First-principles data

orthorhombic SrSF (#64) by r2SCAN → highest phonon frequency 494 cm-1, mean phonon frequency 197 cm-1, Debye temperature of the mean phonon frequency 377 K, widest phonon gap 132 cm-1, zero point energy 36.6 meV/atom, isochoric specific heat at 298 K 0.495 J/(g K)
monoclinic Sr3SnSe2S2 (#8) by G0W0 from r2SCAN (with r2SCAN's spin-orbit coupling added) → calculated least direct gap by G0W0 with spin-orbit coupling 1.78 eV, calculated excess of the least direct gap over the band gap by G0W0 with spin-orbit coupling 0.00 eV
monoclinic LaYNi2 (#6) by LDA (remark: doubtful: it includes the strain energy of another functional's geometry) → energy of mixing from LaNi and YNi in the Cmcm structure 7.167 meV/atom
Ca2ScTaO6 (P21/m), at 600 K by r2SCAN → frequency below which heat is carried in 100 nm grains (50%) 84 cm-1, frequency below which heat is carried in 100 nm grains (90%) 360 cm-1
monoclinic CaAgSbTe3 (#11), Ag monovacancy (VAg), in the growth regime where the defect forms most readily by r2SCAN+rVV10 with HSE06 band edges → formation energy with Fermi level in mid gap 0.18 eV
In2PAs (P3m1), +1.2% biaxial strain in the (0001) plane by GFN1-xTB (tight binding) → lowest optical phonon at the zone centre (negative if imaginary) 23.35 cm⁻¹
BaAg2ZnF8 (P-1) by r2SCAN → rms displacement at 298 K (Ag, a) 0.120 Å, rms displacement at 298 K (Ag, b) 0.104 Å, rms displacement at 298 K (Ag, c) 0.119 Å, rms displacement at 298 K (Ba, a) 0.110 Å, rms displacement at 298 K (Ba, b) 0.122 Å, rms displacement at 298 K (Ba, c) 0.102 Å
orthorhombic Zr6AgZn5 (#71) by r2SCAN → volume 19 Å³ per atom